(100) monoclinic Ag<sub>2</sub>PO<sub>3</sub>F surface (space group C2/c, monoclinic), top layer O (out of OF), then P, O, F (out of OF) and Ag, from the bulk band edges; DFT-r2SCAN; surface electron affinity: 5.92 eV
orthorhombic Ni<sub>3</sub>SiP (space group Pmc2<sub>1</sub>, orthorhombic); DFT-r2SCAN; colour CIELAB (L*): 80; colour CIELAB (a*): -1; colour CIELAB (b*): 5; colour CIELAB (C*): 5
(111) half-Heusler TiCoSb surface, top layer Sb, then Co; DFT-r2SCAN; work function: 4.63 eV
tetragonal manganese nickel nitride MnNiN<sub>2</sub> (space group I-42d, tetragonal), iron substitutional on nickel, 1 in 8; MACE-MPA-0 (machine-learned potential); substitution energy: -0.41 eV
triclinic C<sub>11</sub>H<sub>17</sub>N<sub>5</sub>S<sub>2</sub> (space group P-1, triclinic); DFT-HSE06; calculated band gap: 3.12 eV
cubic LaMgAgAu intermetallic (space group F-43m, cubic); DFT-r2SCAN; interband ε2 (3 eV): 7.4; interband ε2 (5 eV): 6.1
monoclinic rubidium sodium copper antimonide RbNaCuSb (space group P2<sub>1</sub>/m, monoclinic); DFT-PBEsol; volume: 28.6 Å³/atom
orthorhombic PbIBr (space group Pnma, orthorhombic), iodine vacancy; DD-RSH-CAM (remark: further charges may be stable); transition level above valence band (+1/-1): 2.81 eV; transition level below conduction band (+1/-1): 0.81 eV
tetragonal hafnium nickel silicide HfNi<sub>2</sub>Si<sub>2</sub> (space group I4/mmm, tetragonal); DFT-r2SCAN; density of states within about 0.2 eV of the Fermi level: 0.495 states/eV per atom; Drude plasma energy (mean over directions): 5.502 eV; Drude plasma energy (in the basal plane): 4.776 eV; Drude plasma energy (along c): 6.722 eV; resistivity times mean free path, ρλ (mean over directions): 9.724 10⁻¹⁶ Ω m²; resistivity times mean free path, ρλ (in the basal plane): 11.91 10⁻¹⁶ Ω m²
AsO2 (space group P-1), at 600 K; r2SCAN+rVV10; frequency below which heat is carried (50%): 51 cm-1; frequency below which heat is carried (90%): 242 cm-1
Cu8Fe2O5(PO4)4 (space group C2); r2SCAN+U shifted to the HSE06 gap; refractive index at long wavelengths: 2.00; electronic permittivity: 4.01; refractive index at 589 nm: 2.18; birefringence at long wavelengths: 0.111; birefringence at 589 nm: 0.194; onset of direct absorption at 1 per μm: 2.39 eV
Ca3SeO6 (space group P21/c); DFT-r2SCAN; hole mass (at 16° from the normal to the ab plane): 4.3 m_e; hole mass (along b): 5.6 m_e; hole mass (at 16° from a): 8.5 m_e